Q: What does DFT-LDA give for InLiO [P4/mmm, No. 123]?
A: The volume of the conventional unit cell is 38.02 Å³, the number of formula units Z is 1 and the volume per atom is 12.67 Å³.

Task: estimate the PET-MAD-S 1.6 (machine-learned potential) result for Cd2K2Li2SSe3 [C2, No. 5].
Answer: cell volume V 506.4 Å³ and number of atoms in the cell 20

Q: What does optB88-vdW give for TaMoW2 [Pmmm]?
A: The unit cell volume is 65.88 Å³, the number of atoms in the cell is 4 and the volume per atom is 16.47 Å³.

Task: estimate the PET-MAD-S 1.6 (machine-learned potential) result for PZnZr3 [Cmcm, No. 63] (remark: doubtful: it relaxed to a cell whose proportions differ from the given one's by over 8%).
Answer: unit cell volume 400.7 Å³ and number of atoms in the cell 20